Task: estimate the r2SCAN+rVV10 with HSE06 band edges result for a sodium chloride (110) (Fm-3m)/hexaindium heptasulfide (100) (P2_1/m) junction.
Answer: valence band lineup (NaCl measured from In6S7) -3.40 eV and conduction band lineup (NaCl measured from In6S7) 2.58 eV

Q: What does r2SCAN+rVV10 give for Cs2Ce2PaSe6 in No. 12?
A: The electric field gradient Vzz at Cs is -9.82 ×10²¹ V/m², the Cs-site field-gradient asymmetry parameter is 0.11, the modulus of the cesium nuclear quadrupole coupling e²Qq/h is 0.814 MHz and the highest-frequency Cs NQR line is 0.174 MHz.

Task: estimate the r2SCAN result for LuZnPO in R-3m.
Answer: lattice vibrational free energy at 50 K 44 meV/atom, lattice vibrational free energy at 100 K 41 meV/atom, lattice vibrational free energy at 200 K 27 meV/atom, lattice vibrational free energy at 298 K 3 meV/atom, lattice vibrational free energy at 600 K -111 meV/atom and lattice vibrational free energy at 1000 K -321 meV/atom

Q: What does HSE06 + SOC give for free holes in Au2AsP2 in No. 12?
A: The thermoelectric power (TEP) at 600 K with doping of 1e+18 per cubic centimetre is -25 μV K⁻¹, the thermoelectric power (TEP) at 600 K with doping of 1e+19 per cubic centimetre is 23 μV K⁻¹, the thermoelectric power (TEP) at 600 K with doping of 1e+20 per cubic centimetre is 136 μV K⁻¹ and the thermoelectric power (TEP) at 600 K with doping of 1e+21 per cubic centimetre is 49 μV K⁻¹.

Task: estimate the r2SCAN result for Mg3Pd4In4 in No. 71.
Answer: E_form -0.5 eV atom⁻¹

Task: estimate the r2SCAN+rVV10 result for Na3Y3NpSe8 in R-3m.
Answer: avg. Bader charge (Na) 0.86 e, avg. Bader charge (Y) 1.97 e, avg. Bader charge (Np) 1.90 e and avg. Bader charge (Se) -1.30 e

Task: estimate the r2SCAN result for Rh2HfAl in No. 123.
Answer: volume-normalised absorption cross-section of a small spherical particle in water over 400–700 nm 15 μm²/μm³ and volume-normalised absorption cross-section of a small spherical particle in water over 700–1350 nm 5.9 μm²/μm³

Q: What does r2SCAN+U give for Mg2V3O8 in No. 186?
A: The shear modulus is 69.3 GPa, the Young modulus is 181 GPa, the Poisson coefficient is 0.30, the D_calc is 3.99 g/cm3, the bulk modulus is 148 GPa and the elastic anisotropy (universal index) is 0.52.

Task: estimate the r2SCAN result for MoCo2Pt in No. 139 (on the lattice of MoCo2Ni).
Answer: net magnetic moment μ 0.4 μ_B/atom

Q: What does r2SCAN+rVV10 give for Ba2RuPtP in No. 129?
A: The mean imaginary part of the interband dielectric function from 800 to 2500 nm is 17.

Task: estimate the r2SCAN result for Y16Mg3Ir4Al in No. 160.
Answer: total spin mag. moment incl. SO coupling 2.09 μB per formula unit

Task: estimate the r2SCAN result for melilite-type Ho2Be2SiO7 (at 600 K).
Answer: cubic anharmonicity of the forces at classical thermal amplitudes as a percentage of the harmonic term 20, four-phonon percentage of the total scattering rate of heat-carrying phonons 13 and coherence contribution to lattice thermal conductivity in percent 22

Q: What does r2SCAN give for BaAuZn11 in C2/m?
A: The resistivity–mean free path product along the worst axis is 20.8 ×10⁻¹⁶ Ω m².

Q: What does M08-HX give for NaMgBiO4 in No. 82 (at 20 GPa)?
A: The calculated VBM–CBM gap is 5.0 eV.

Task: estimate the r2SCAN result for BaMg6O(AsO4)4 in No. 166.
Answer: average volume per atom 12 Å³ per atom

Task: estimate the DD-r2SCANH result for substitutional sulfur on the nitrogen site in H6AsNO4 in No. 122 (1 in 4) (remark: doubtful: the cell's symmetry or starting geometry may have kept it from a lower structure).
Answer: calculated largest eigenvalue gap in the neighborhood of the Fermi level 3.731 eV, calculated gap between the highest occupied and lowest unoccupied levels 3.731 eV and maximum atom-resolved spin moment 0.153 μ_B

Q: What does r2SCAN give for Ba3Sr3AuIn2 in P-62m?
A: The site-resolved magnetic moment (Ba) is 0.06 μ_B, the site-resolved magnetic moment (Sr) is 0.06 μ_B and the site-resolved magnetic moment (Au) is 0.09 μ_B.

Q: What does HSE06 give for HoSF in No. 129 (remark: 4f levels left out)?
A: The calculated minimum direct band gap is 2.21 eV.

Q: What does r2SCAN give for LaZnSb2 in No. 14?
A: The √⟨v_F²⟩ is 5.79 10⁵ m/s, the ωp,a is 1.09 eV, the plasma energy along the b direction is 1.32 eV, the c-axis plasma frequency is 4.93 eV and the Drude plasma frequency anisotropy ratio at the r2SCAN level (largest over second largest of the three axes) is 3.7.

Task: estimate the PET-OMat-S (machine-learned potential) result for PtMn8 in I4/mmm (remark: without LO-TO splitting).
Answer: maximum zone-center phonon frequency (no LO-TO splitting) 251 1/cm

Task: estimate the r2SCAN+U result for Sr5Cr3O12Cl in P63.
Answer: CBM effective mass 7.20 m₀

Q: What does r2SCAN+rVV10 give for Sr3YBi3 in No. 198 (temperature: 300)?
A: The lattice thermal conductivity κL in the c direction at 300 K from the phonon BTE with the r2SCAN functional is 0.94 W/(m K).

Task: estimate the r2SCAN result for YNi2B2 in No. 15.
Answer: interband contribution to ε2 at 0.5 eV 57, interband contribution to ε2 at 0.75 eV 42, interband contribution to ε2 at 1 eV 31, interband contribution to ε2 at 1.25 eV 23, interband contribution to ε2 at 1.5 eV 22 and interband contribution to ε2 at 2 eV 15

Task: estimate the r2SCAN result for Sc3IrIn3Ge2 in No. 189.
Answer: second-order elastic constant C11 168 GPa, second-order elastic constant C12 66.6 GPa, second-order elastic constant C13 64.1 GPa, second-order elastic constant C33 163 GPa and second-order elastic constant C44 66.5 GPa

Q: What does r2SCAN+rVV10 give for PtTe2 in No. 186?
A: The shear modulus is 22.7 GPa, the Young modulus is 58.6 GPa, the Poisson coefficient is 0.29, the D_calc is 9.43 g/cm3, the bulk modulus is 36.7 GPa and the elastic anisotropy (universal index) is 2.3.
Experimentally, PtTe2 (moncheite, P-3m1) has a density of 10.16 g/cm³.

Task: estimate the r2SCAN result for Tb3FeB7 in Cmcm.
Answer: E_form -0.6 eV atom⁻¹

Task: estimate the rVV10 result for VSTe in No. 156.
Answer: E_form -0.6 eV atom⁻¹

Q: What does r2SCAN give for Hf4Rh5Ir in No. 12?
A: The mean imaginary part of the interband dielectric function from 800 to 2500 nm is 39.

Q: What does HSE06 give for Li2S2 in No. 136?
A: The calculated minimum direct band gap is 3.41 eV and the calculated SOC-corrected band gap is 2.84 eV.

Q: What does r2SCAN give for YV2Ge2 in No. 139?
A: The calculated VBM–CBM gap is 0.0 eV.

Q: What does r2SCAN+rVV10 give for ordered FrBr0.75Cl0.25 in No. 221?
A: The CBM effective mass is 0.35 m₀.

Q: What does PBEsol give for a neutral O interstitial in YPd9In2 in P4/mmm (24-atom cell)?
A: The near-Fermi-level density of states (DOS, window half-width ≈ 0.4 eV) is 0.636 states/eV per atom.